First-principles data

r²SCAN predicts that hexagonal VTaGe [P-62m] has a magnitude of ms(Ta) with SOC of 0.17 μB, a magnitude of ms(V) with SOC of 1.27 μB and a total ms (with SOC) of 1.27 μB per formula unit.
r²SCAN gives cubic FeNi2O4 [Fd-3m] a Ni local moment of -1.17 μB, a Fe local moment of 3.55 μB and an O local moment of 0.10 μB.
r²SCAN predicts that ScCoZn [Imma] has a bulk modulus of 111 GPa.
r²SCAN+rVV10 gives a film of trigonal Ag2F (01-11) on C15 HfMo2 (110) an interface separation energy of 3.62 J m-2, a shortest film–substrate distance of 2.08 Å and a contact potential difference Φ(Ag2F) − Φ(HfMo2) of 0.74 eV.
r²SCAN+U shifted to the HSE06 gap gives Na2Fe(CO3)(PO4) [P21/m] a direct-transition absorption onset at α = 1 × 10⁴ cm⁻¹ of 4.00 eV, a calculated excess of the optical onset over the energy gap of 0.43 eV, a direct-transition absorption onset at α = 10 × 10⁴ cm⁻¹ of 4.72 eV, an α_direct at λ = 589 nm of 0.00 per μm and an ideal solar cell efficiency η (thickness L = 0.5 μm, direct absorption) of 0.2 %.
r²SCAN+rVV10 gives hexagonal MoWTe3Se [P-6m2] (temperature: 600 K) a frequency at which the normalised accumulated lattice thermal conductivity for 100 nm crystallites reaches 50% of 65 cm-1 and a frequency at which the normalised accumulated lattice thermal conductivity for 100 nm crystallites reaches 90% of 103 cm-1.
r²SCAN predicts that tetragonal ZnNbTi6 [P4/mmm] has a plasma frequency ωp of 3.65 eV, a root mean square (RMS) electron velocity on the Fermi surface of 2.81 ×10⁵ m/s, a ρ0 × λ of 11.4 ×10⁻¹⁶ Ω m², a smallest intraband plasma frequency of 3.52 eV, a maximum plasma energy ħω_p of 3.89 eV and a resistivity × MFP along the best axis of 9.92 ×10⁻¹⁶ Ω m².
r²SCAN predicts that cubic Au2AgY [Fm-3m] has a formation energy from the elements of -0.64 eV per atom.